DFT results

Crystal	Symmetry	Method	Result
Ni$_{4}$ScZn$_{8}$	I4/mmm	r²SCAN	average net Bader charge per Sc atom 1.61 e; average net Bader charge per Ni atom -0.44 e; average net Bader charge per Zn atom 0.02 e
Co$_{2}$Ge$_{4}$Tb$_{3}$	C2/m	r²SCAN	average net Bader charge per Tb atom 1.50 e; average net Bader charge per Co atom -0.35 e; average net Bader charge per Ge atom -0.95 e
Ag$_{3}$Cl$_{6}$Lu	R$\bar{3}$	r2SCAN+rVV10	average net Bader charge per Ag atom 0.63 e; average net Bader charge per Lu atom 2.13 e; average net Bader charge per Cl atom -0.67 e
CaGaSn	P3m1	r²SCAN	average net Bader charge per Ca atom 1.38 e; average net Bader charge per Ga atom -0.58 e; average net Bader charge per Sn atom -0.80 e
Pu2Ir3Al	R-3m	r²SCAN	average net Bader charge per Pu atom 1.28 e; average net Bader charge per Ir atom -1.52 e; average net Bader charge per Al atom 2.00 e
AgPt$_{2}$S$_{3}$	P$\bar{3}$m1	r²SCAN	average net Bader charge per Ag atom 0.45 e; average net Bader charge per Pt atom 0.30 e; average net Bader charge per S atom -0.35 e
F$_{7}$Mg$_{2}$Tl$_{3}$	I4/mmm	r²SCAN	average net Bader charge per Tl atom 0.86 e; average net Bader charge per Mg atom 1.80 e; average net Bader charge per F atom -0.88 e
AlScYZn	F$\bar{4}$3m	r²SCAN	average net Bader charge per Y atom 1.39 e; average net Bader charge per Sc atom 1.37 e; average net Bader charge per Zn atom -1.18 e; average net Bader charge per Al atom -1.59 e
manganese titanate (MnTiO$_{3}$)	C2/m	r2SCAN+U	average net Bader charge per Mn atom 1.55 e; average net Bader charge per Ti atom 2.32 e; average net Bader charge per O atom -1.29 e
H$_{6}$Rb$_{4}$Zn	Cm	r²SCAN	average net Bader charge per Rb atom 0.80 e; average net Bader charge per Zn atom 0.59 e; average net Bader charge per H atom -0.63 e
NiCu2Zn	P4/mmm	r²SCAN	average net Bader charge per Ni atom -0.15 e; average net Bader charge per Cu atom -0.06 e; average net Bader charge per Zn atom 0.27 e
Ra2ZrTiO6	Fm-3m	r²SCAN	average net Bader charge per Ra atom 1.61 e; average net Bader charge per Zr atom 2.61 e; average net Bader charge per Ti atom 2.34 e; average net Bader charge per O atom -1.36 e
H$_{12}$K$_{2}$N$_{6}$Zr	R$\bar{3}$c	r²SCAN	average net Bader charge per K atom 0.85 e; average net Bader charge per Zr atom 2.61 e; average net Bader charge per N atom -1.38 e; average net Bader charge per H atom 0.33 e
AuHo	Cmcm	r²SCAN	average net Bader charge per Ho atom 1.64 e; average net Bader charge per Au atom -1.64 e
Co$_{2}$Hf$_{8}$Mn	C2/m	r²SCAN	average net Bader charge per Hf atom 0.79 e; average net Bader charge per Mn atom -2.05 e; average net Bader charge per Co atom -2.12 e
AgAl$_{2}$CuTe$_{4}$	I$\bar{4}$2m	r2SCAN+rVV10	average net Bader charge per Ag atom 0.11 e; average net Bader charge per Cu atom 0.22 e; average net Bader charge per Al atom 1.97 e; average net Bader charge per Te atom -1.07 e
InMnNi$_{2}$	I4/mmm	r²SCAN	average net Bader charge per Ni atom -0.45 e; average net Bader charge per Mn atom 0.62 e; average net Bader charge per In atom 0.28 e
RbSSe$_{3}$	P$\bar{1}$	r2SCAN+rVV10	average net Bader charge per Rb atom 0.82 e; average net Bader charge per Se atom -0.13 e; average net Bader charge per S atom -0.43 e
F$_{4}$MnTl	C2/c	r2SCAN+U	average net Bader charge per Tl atom 0.90 e; average net Bader charge per Mn atom 2.05 e; average net Bader charge per F atom -0.74 e
AgCaSnY	F$\bar{4}$3m	r²SCAN	average net Bader charge per Ca atom 1.33 e; average net Bader charge per Y atom 1.56 e; average net Bader charge per Ag atom -1.14 e; average net Bader charge per Sn atom -1.76 e
AlGd$_{2}$	Pnma	r²SCAN	average net Bader charge per Gd atom 0.93 e; average net Bader charge per Al atom -1.85 e
Al$_{2}$PdY	Cmcm	r²SCAN	average net Bader charge per Y atom 1.63 e; average net Bader charge per Pd atom -3.15 e; average net Bader charge per Al atom 0.76 e
Sr4AlSn3	Pmm2	r²SCAN	average net Bader charge per Sr atom 1.33 e; average net Bader charge per Al atom -0.72 e; average net Bader charge per Sn atom -1.54 e
Ag$_{2}$Mn$_{3}$O$_{8}$	C2/m	r2SCAN+U	average net Bader charge per Ag atom 1.03 e; average net Bader charge per Mn atom 1.99 e; average net Bader charge per O atom -1.00 e